Calculated properties

## tetragonal KLaS4 [#125]
r²SCAN+rVV10 results
density-of-states mass of conduction electrons: 3.2 m_0
NC (300 K): 1.4e+20 per cm³
CB1–CB2 separation: 0.23 eV
hole effective mass: 0.67 m_0
m*_DOS,h: 1.3 m_0
valence band effective density of states Nv at room temperature: 3.8e+19 per cm³

## hexagonal Br4H2PrTb [#187]
r²SCAN+rVV10 results
density-of-states mass of conduction electrons: 7.0 m_0
NC (300 K): 4.6e+20 per cm³
CB1–CB2 separation: 0.00 eV
hole effective mass: 2.5 m_0
m*_DOS,h: 2.5 m_0
valence band effective density of states Nv at room temperature: 1e+20 per cm³